DFT results

1. Ta<sub>2</sub>Nb<sub>2</sub>CN (space group Pm, No. 6): BLYP unit-cell volume 86.77 Å³, number of formula units Z 1
2. Sc<sub>2</sub>Mn<sub>2</sub>Fe<sub>2</sub>O<sub>9</sub> (space group P2<sub>1</sub>/c, No. 14): PBE+U unit cell volume 361.8 Å³, number of atoms in the cell 30
3. CrSnGe (space group I4mm, No. 107): LDA volume of the conventional unit cell (6 atoms) 93.35 Å³
4. Ca<sub>2</sub>Ag<sub>2</sub>Si (space group Immm, No. 71): r2SCAN unit cell volume 226.4 Å³, number of atoms in the cell 10
5. AgNi<sub>2</sub>GaF<sub>8</sub> (space group Cmmm, No. 65): PBEsol volume of the unit cell (24 atoms) 290.8 Å³, volume per atom 12.12 Å³
6. KNaIn<sub>2</sub>I<sub>2</sub>Br<sub>2</sub> (space group P2/m, No. 10): PET-OMAD-S (machine-learned potential) cell volume (8 atoms) 288.3 Å³
7. Zr<sub>3</sub>HfO<sub>8</sub> (space group Pmmm, No. 47): SevenNet-0 (machine-learned potential) cell volume V 135.0 Å³, number of formula units Z 1
8. wurtzite GaN (space group P63mc): LDA unit-cell volume 44.66 Å³, number of formula units Z 2, volume per atom 11.17 Å³
9. HfP<sub>2</sub> (space group P4/nmm, No. 129): OFR2 unit cell volume 97.40 Å³, number of atoms in the cell 6
10. MnCo<sub>4</sub>Pt (space group P2/m, No. 10): r2SCAN unit-cell volume (Z = 1) 73.77 Å³
11. Ga<sub>2</sub>Mo<sub>3</sub>N<sub>6</sub> (space group Cmcm, No. 63): r2SCAN cell volume V (44 atoms) 475.6 Å³
12. Ti3Al (space group P63/mmc): TPSS unit cell volume 130.4 Å³, number of atoms in the cell 8
13. SrCa<sub>14</sub>Eu(O<sub>2</sub>)<sub>16</sub> (space group Cm, No. 8): r2SCAN volume of the conventional unit cell (Z = 2) 1176 Å³
14. SiB<sub>5</sub>C (space group C2/m, No. 12): PBE cell volume V (Z = 4) 232.7 Å³, volume per atom 8.310 Å³
15. Sb<sub>3</sub>Al<sub>2</sub>AsN<sub>2</sub>P<sub>2</sub> (space group Cm, No. 8): SG4 unit cell volume 396.5 Å³, number of atoms in the cell 20
16. LiAgGeF<sub>6</sub> (space group P-31c, No. 163): HSE06 unit-cell volume (18 atoms) 243.7 Å³